Calculated properties

Compound & Space group & System & Theory & Remark & Result \\
\hline
Ti5Nb2Au & I4/mmm & - & r2SCAN & - & modulus of elasticity in shear 37.5 GPa; Young's modulus E 103 GPa; Poisson ratio 0.37; ρ$_{calc}$ 7.59 g cm⁻³; bulk modulus (K) 134 GPa; universal anisotropy factor A$_U$ 0.19 \\
Zn2HgS2Te & I-4m2 & - & LMBJ & - & reciprocal of the direction-averaged inverse hole effective mass 0.365 m₀ \\
tetragonal TaZr$_4$ScSi$_4$ & P4/m, tetragonal & - & PET-OMat-S (machine-learned potential) & - & volume 18 Å³/atom \\
rhombohedral MoZnMg$_2$O$_6$ & R3, rhombohedral & - & r2SCAN & - & single-crystal elastic constant C15 1.3 GPa \\
tetragonal Pt$_2$MnTi & P4/mmm, tetragonal & - & r2SCAN & - & volume 15 Å³/atom \\
monoclinic IrHg$_2$Na$_3$O$_6$ & C2/m, monoclinic & 193Ir Mössbauer spectrum & r2SCAN & - & isomeric shift of iridium referred to Ir metal 0.20 mm/s \\
triclinic C$_{12}$H$_{28}$Cs$_2$MgN$_{12}$O$_{22}$ & P-1, triclinic & - & r2SCAN+rVV10 & - & formation energy relative to the convex hull 19 meV per atom; cohesive energy 4.62 eV atom⁻¹; ρ$_{calc}$ 2.21 g cm⁻³ \\
monoclinic NiCo$_3$Rh$_2$ & C2/m, monoclinic & -1% uniaxial strain along [001] & PBEsol & without LO-TO splitting & maximum zone-center phonon frequency (no LO-TO splitting) 281 1/cm \\